Computed values

According to r2SCAN meta-GGA, Ag₆Ba₂Sr [P6/mmm] has an E_hull of 10 meV per atom, an atomization energy per atom of 2.84 eV/atom, a N(EF) of 0.34 per eV per atom, a Sommerfeld constant without mass enhancement of 7.29 mJ/(mol K²) and a volumetric mass density of 6.47 g/cm3.
At the r2SCAN meta-GGA level, AlGaZn [Amm2] shows an E_hull of 59 meV per atom, an atomization energy per atom of 2.57 eV/atom, a N(EF) of 0.33 per eV per atom, a Sommerfeld constant without mass enhancement of 2.31 mJ/(mol K²) and a volumetric mass density of 5.51 g/cm3.
According to r2SCAN meta-GGA, La2CoRhN [P4/mmm] has an E_hull of 168 meV per atom, an atomization energy per atom of 5.33 eV/atom, a N(EF) of 0.35 per eV per atom, a Sommerfeld constant without mass enhancement of 4.10 mJ/(mol K²) and a volumetric mass density of 7.76 g/cm3.
At the r2SCAN+rVV10 level, Ca2SnSb4 [P-4m2] shows an E_hull of 53 meV per atom, an atomization energy per atom of 3.31 eV/atom, a N(EF) of 0.31 per eV per atom, a Sommerfeld constant without mass enhancement of 5.18 mJ/(mol K²), a volumetric mass density of 5.45 g/cm3 and an E_form (SOC) of -0.585 eV/atom.
As measured, As2SnZn (I-42d) has a formation enthalpy of -0.152 eV/atom. As measured, As2SnZn (chalcopyrite, I-42d) has a density of 5.53 g/cm³ (pycnometric). At the r2SCAN+rVV10 level, As₂SnZn [R3m] shows an E_hull of 41 meV per atom, an atomization energy per atom of 3.03 eV/atom, a N(EF) of 0.017 per eV per atom, a Sommerfeld constant without mass enhancement of 0.16 mJ/(mol K²), a volumetric mass density of 5.55 g/cm3 and an E_form (SOC) of -0.207 eV/atom.
At the r2SCAN meta-GGA level, AsLaPRu₂ [I4mm] shows an E_hull of 26 meV per atom, an atomization energy per atom of 5.57 eV/atom, a N(EF) of 0.50 per eV per atom, a Sommerfeld constant without mass enhancement of 5.90 mJ/(mol K²) and a volumetric mass density of 8.07 g/cm3.
At the r2SCAN meta-GGA level, Ag8Zn4Ga [C2/m] shows an E_hull of 33 meV per atom, an atomization energy per atom of 2.44 eV/atom, a N(EF) of 0.26 per eV per atom, a Sommerfeld constant without mass enhancement of 7.9 mJ/(mol K²) and a volumetric mass density of 9.43 g/cm3.
According to r2SCAN meta-GGA, Al₄Y₃Zn₂ [C2/m] has an E_hull of 9 meV per atom, an atomization energy per atom of 3.83 eV/atom, a N(EF) of 0.51 per eV per atom, a Sommerfeld constant without mass enhancement of 10.71 mJ/(mol K²) and a volumetric mass density of 4.50 g/cm3.